At the r2SCAN+rVV10 level, C2H3N3O5SZn2 [Pnma] shows a shear modulus G of 21.1 GPa, an E of 56.2 GPa, a Poisson ratio of 0.33, a density of 3.07 g/cm3, a modulus of hydrostatic compression of 54.0 GPa and a universal elastic anisotropy (A_U) of 0.92. According to r²SCAN, Sc2ZnAl [Fm-3m] has a shear modulus G of 52.0 GPa, an E of 129 GPa, a Poisson ratio of 0.24, a density of 4.00 g/cm3, a modulus of hydrostatic compression of 82.1 GPa and a universal elastic anisotropy (A_U) of 2.6.